Simulation summary

Within PBEsol, Ga2ZnTi (C2/m) is found to have a cell volume (Z = 2) of 116.9 Å³.